According to PBEsol, Sc3C2 (P-3m1) has a cell volume (5 atoms) of 80.37 Å³.

At the PBE+D3(BJ) level, MgO4Sn3 (P4mm, tetragonal) shows a cell volume of 138.1 Å³ and a number of atoms in the cell of 8.

According to r2SCAN+rVV10, InNaO6Si2 pyroxene has a conventional cell volume (Z = 4) of 460.4 Å³.

At the PBEsol level, Ir3MoPt4 (I4/mmm, tetragonal) shows a unit cell volume of 234.3 Å³ and a number of formula units Z of 2.

At the PET-OMat-S (machine-learned potential) level, PtSiW (F-43m, cubic) shows a cell volume of 209.5 Å³ and a number of atoms in the cell of 12.

According to r2SCAN, CoNi2Pt (P4/mmm, tetragonal) has a volume of the unit cell of 48.04 Å³ and a number of atoms in the cell of 4.

According to PET-MAD-S 1.6 (machine-learned potential), AsCd2RbS (I-4m2, tetragonal) has a cell volume V (Z = 2) of 317.6 Å³.

According to r2SCAN+U, BiF5Mn (C2/c, monoclinic) has a conventional cell volume of 367.4 Å³, a number of formula units Z of 4 and a volume per atom of 13.12 Å³.

According to HISS+SOC, SbVZr (I4/mmm, tetragonal) has a unit cell volume of 229.5 Å³ and a number of formula units Z of 4.

At the r2SCAN+D3 level, InNbO4 (P2/c) shows a unit cell volume (12 atoms) of 144.0 Å³ and a volume per atom of 12.00 Å³.

According to r2SCAN, GeHoLi (P-62m, hexagonal) has a unit-cell volume (Z = 3) of 179.9 Å³.

At the PET-OMat-S (machine-learned potential) level, Fe6Ru (C2/m, monoclinic) shows a volume of the conventional unit cell (14 atoms) of 168.0 Å³ and a volume per atom of 12.00 Å³.

According to r2SCAN+rVV10, AgBiO3 (R-3) has a unit cell volume (hexagonal axes, 30 atoms) of 432.3 Å³ and a volume per atom of 14.41 Å³.

At the PBE level, GeHfO3 (Pm-3m, cubic) shows a cell volume of 69.58 Å³ and a number of formula units Z of 1.

At the GFN1-xTB (tight binding) level, Al3As2P (Imm2, orthorhombic) shows a unit cell volume (Z = 2) of 258.1 Å³.

At the r2SCAN level, Ga5Ni (I4/mcm, tetragonal) shows a volume of the unit cell (Z = 4) of 378.2 Å³.

According to revPBE, cubic rubidium tetrahydridoborate (F-43m, cubic) has a volume of the conventional unit cell (24 atoms) of 382.8 Å³.

At the LDA level, MgNi2Sn (Fm-3m) shows a unit-cell volume of 217.4 Å³ and a number of formula units Z of 4.

According to PET-MAD-S 1.6 (machine-learned potential), Ga2MgY3 (P4/mmm, tetragonal) has a unit cell volume of 145.6 Å³, a number of formula units Z of 1 and a volume per atom of 24.26 Å³.

According to PET-OMat-S (machine-learned potential), Al5Ru3 (P4mm, tetragonal) has a volume of the conventional unit cell (Z = 1) of 119.3 Å³.

According to PBEsol, Co7Mn (P4/mmm, tetragonal) has a conventional cell volume (16 atoms) of 166.6 Å³.

According to r2SCAN+rVV10, AuNbSbTe4 (Pnma, orthorhombic) has a unit-cell volume of 793.5 Å³ and a number of atoms in the cell of 28.

According to r2SCAN, CaGe2O5 (P-1, triclinic) has a unit-cell volume of 181.8 Å³, a number of formula units Z of 2 and a volume per atom of 11.36 Å³.

According to r2SCAN+rVV10, lithium monosilicide (P-43m, cubic) has a unit cell volume (Z = 4) of 148.6 Å³.